Task: estimate the MACE-MPA-0 (machine-learned potential) result for Pt₃CoHf₂Si₄ (P4̄m2).
Answer: unit-cell volume 151.4 Å³ and number of atoms in the cell 10

Task: estimate the HSE06 result for Ga₈AuCuAg₂ (I4/mmm).
Answer: volume of the conventional unit cell 448.6 Å³, number of formula units Z 2 and volume per atom 18.69 Å³

Q: What does PET-OMat-S (machine-learned potential) give for CoCN₂ (cobalt carbodiimide) (R3̄m)?
A: The unit cell volume (hexagonal axes, 12 atoms) is 109.2 Å³.

Q: What does PBEsol give for CrNbCN (P3m1)?
A: The cell volume (4 atoms) is 37.92 Å³ and the volume per atom is 9.481 Å³.

Q: What does PBEsol give for AlPd₃PtNi₃ (C2/c)?
A: The unit cell volume is 415.4 Å³ and the number of formula units Z is 4.

Q: What does rVV10 give for CS2 (Pnma)?
A: The unit cell volume (Z = 4) is 299.9 Å³.

Q: What does r²SCAN give for BaEuZn2Si2 (P-3m1)?
A: The conventional cell volume is 146.2 Å³ and the number of formula units Z is 1.

Q: What does r²SCAN give for LiY₃La₂S₈ (P1)?
A: The cell volume is 306.8 Å³ and the number of formula units Z is 1.

Q: What does PET-OMAD-S (machine-learned potential) give for cubic Laves phase lanthanum dialuminide?
A: The unit cell volume is 517.2 Å³ and the number of atoms in the cell is 24.

Q: What does PBEsol give for Cd₇STe₆ (R3m)?
A: The unit cell volume (hexagonal axes, Z = 3) is 1377 Å³.

Task: estimate the r2SCAN+rVV10 result for MnCoNiTe₃ (P2₁/m).
Answer: unit cell volume (Z = 2) 269.8 Å³ and volume per atom 22.48 Å³

Task: estimate the r²SCAN result for Cd₄BeSSe₄ (R3m).
Answer: volume of the conventional unit cell (hexagonal axes, 30 atoms) 773.2 Å³